Calculated properties

* tetragonal Ca<sub>5</sub>RhPd<sub>4</sub> intermetallic in P4/mmm: r²SCAN volume-normalized absorption cross section of a small nanosphere in water (400–700 nm) 38 μm²/μm³, volume-normalized absorption cross section of a small nanosphere in water (700–1350 nm) 4.4 μm²/μm³
* tetragonal Ti<sub>4</sub>Ga<sub>5</sub>Al intermetallic in P4/m: r²SCAN volume-normalized absorption cross section of a small nanosphere in water (400–700 nm) 13 μm²/μm³, volume-normalized absorption cross section of a small nanosphere in water (700–1350 nm) 5.1 μm²/μm³
* hexagonal Sc<sub>3</sub>NiPt<sub>2</sub>Sn<sub>3</sub> intermetallic in P-62m: r²SCAN volume-normalized absorption cross section of a small nanosphere in water (400–700 nm) 12 μm²/μm³, volume-normalized absorption cross section of a small nanosphere in water (700–1350 nm) 3.7 μm²/μm³
* monoclinic Au<sub>3</sub>In<sub>2</sub>Sn<sub>2</sub> intermetallic in C2/m: r²SCAN volume-normalized absorption cross section of a small nanosphere in water (400–700 nm) 11 μm²/μm³, volume-normalized absorption cross section of a small nanosphere in water (700–1350 nm) 2.5 μm²/μm³
* YSc2GeC in P4/mmm: r²SCAN volume-normalized absorption cross section of a small nanosphere in water (400–700 nm) 12 μm²/μm³, volume-normalized absorption cross section of a small nanosphere in water (700–1350 nm) 4.8 μm²/μm³
* quaternary Heusler CrFeCoAl: r²SCAN volume-normalized absorption cross section of a small nanosphere in water (400–700 nm) 12 μm²/μm³, volume-normalized absorption cross section of a small nanosphere in water (700–1350 nm) 2.9 μm²/μm³
* orthorhombic La<sub>2</sub>Ru intermetallic in Pnma: r²SCAN volume-normalized absorption cross section of a small nanosphere in water (400–700 nm) 13 μm²/μm³, volume-normalized absorption cross section of a small nanosphere in water (700–1350 nm) 4.9 μm²/μm³
* monoclinic Au<sub>4</sub>Zn<sub>5</sub> intermetallic in C2/m: r²SCAN volume-normalized absorption cross section of a small nanosphere in water (400–700 nm) 15 μm²/μm³, volume-normalized absorption cross section of a small nanosphere in water (700–1350 nm) 2.3 μm²/μm³
* orthorhombic zirconium palladium silicide (Zr<sub>2</sub>Pd<sub>8</sub>Si) in Immm: r²SCAN volume-normalized absorption cross section of a small nanosphere in water (400–700 nm) 10 μm²/μm³, volume-normalized absorption cross section of a small nanosphere in water (700–1350 nm) 4.8 μm²/μm³
* monoclinic Ba<sub>3</sub>Pd<sub>4</sub>Al<sub>7</sub> intermetallic in C2/m: r²SCAN volume-normalized absorption cross section of a small nanosphere in water (400–700 nm) 24 μm²/μm³, volume-normalized absorption cross section of a small nanosphere in water (700–1350 nm) 6.4 μm²/μm³
* ScCo4Sn2Ge4 in I-42m: r²SCAN volume-normalized absorption cross section of a small nanosphere in water (400–700 nm) 10 μm²/μm³, volume-normalized absorption cross section of a small nanosphere in water (700–1350 nm) 3.1 μm²/μm³
* Ni2AsP in P21/c: r²SCAN volume-normalized absorption cross section of a small nanosphere in water (400–700 nm) 14 μm²/μm³, volume-normalized absorption cross section of a small nanosphere in water (700–1350 nm) 4.5 μm²/μm³